Calculated properties

When a magnesium germanium nitride (010) (Pna21)/CZTS(100) (I-4) junction is calculated with r2SCAN+rVV10 with HSE06 band edges, the barrier height for holes going from MgGeN2 to Cu2ZnSnS4 is -1.74 eV and the barrier height for electrons going from Cu2ZnSnS4 to MgGeN2 is 1.09 eV.
When an arsenic telluride (100) (C2/m)/lead titanate (100) (P4mm) junction is calculated with r2SCAN+rVV10 with HSE06 band edges, the barrier height for holes going from As2Te3 to PbTiO3 is 0.86 eV and the barrier height for electrons going from PbTiO3 to As2Te3 is -1.34 eV.
When a barium oxide (100) (Fm-3m)/boron nitride (100) (F-43m) junction is calculated with r2SCAN+rVV10 with HSE06 band edges, the barrier height for holes going from BaO to BN is -1.29 eV and the barrier height for electrons going from BN to BaO is -3.86 eV.
We ran r2SCAN+rVV10 with HSE06 band edges on a lanthanum fluoride selenide (10-10) (P63/mmc)/silver bromide (100) (Fm-3m) junction and found that its barrier height for holes going from LaSeF to AgBr is -0.246 eV and its barrier height for electrons going from AgBr to LaSeF is 0.258 eV.
We ran r2SCAN+rVV10 with HSE06 band edges on a HgCdTe2(100) (P-4m2) [zincblende (110)]/barium calcium tungstate (112) (I4/m) junction and found that its barrier height for holes going from HgCdTe2 to Ba2CaWO6 is 2.77 eV and its barrier height for electrons going from Ba2CaWO6 to HgCdTe2 is -1.04 eV.
We ran r2SCAN+rVV10 with HSE06 band edges on Fm-3m NaCl(100) on I4/mmm Bi2O2Se(112), fit 2 and found that its barrier height for holes going from NaCl to Bi2O2Se is -2.02 eV and its barrier height for electrons going from Bi2O2Se to NaCl is 3.72 eV.
We ran r2SCAN+rVV10 with HSE06 band edges on a GST124(0001) (R-3m)/zinc sulfide (110) (F-43m) junction and found that its barrier height for holes going from GeSb2Te4 to ZnS is 1.71 eV and its barrier height for electrons going from ZnS to GeSb2Te4 is -1.46 eV.
When Fm-3m CaO(100) on Pm-3m Ca3PN(110), fit 2 is calculated with r2SCAN+rVV10 with HSE06 band edges, the barrier height for holes going from CaO to Ca3PN is -3.54 eV and the barrier height for electrons going from Ca3PN to CaO is 0.154 eV.
When a Sr3GaN3(0001) (P63/m)/zirconia(101) (P42/nmc) junction is calculated with r2SCAN+rVV10 with HSE06 band edges, the barrier height for holes going from Sr3GaN3 to ZrO2 is 1.70 eV and the barrier height for electrons going from ZrO2 to Sr3GaN3 is -2.57 eV.
When P63mc InN(11-20) on F-43m GaAs(110) is calculated with r2SCAN+rVV10 with HSE06 band edges (remark: this method missed its lab check), the barrier height for holes going from InN to GaAs is -0.90 eV and the barrier height for electrons going from GaAs to InN is -1.52 eV. When the interface of InN with GaAs is measured, the valence band offset is 0.94 eV (in size, (111) face, InN on GaAs(111), type II, photoemission) and the conduction band offset is 1.66 eV (in size, (111) face, InN on GaAs(111), type II, photoemission).
When Fm-3m KH(110) on P-1 Ca2V2O7(001) is calculated with r2SCAN+rVV10 with HSE06 band edges, the barrier height for holes going from KH to Ca2V2O7 is 2.47 eV and the barrier height for electrons going from Ca2V2O7 to KH is 2.46 eV.
We ran r2SCAN+rVV10 with HSE06 band edges on a CaZn2As2(0001) (P-3m1)/HZO(001) (P21) [ferroelectric hafnia (100)] junction and found that its barrier height for holes going from CaZn2As2 to HfZrO4 is 4.40 eV and its barrier height for electrons going from HfZrO4 to CaZn2As2 is -0.103 eV.